DFT results

InN0.022Sb0.978 in F-43m, disordered solid solution / r2SCAN+rVV10 / energy of mixing: 16.5 meV per atom / Ω (regular solution model): 1.519 eV per shared site / ρ: 5.71 g cm⁻³ / (V − V_Vegard)/V_Vegard: -0.2 %
P63/mmc Ru(10-10) on I-42d ZnCN2(100) / r2SCAN+rVV10 (remark: this method failed a lab check: work of separation) / work of separation per unit area: 1.26 J/m2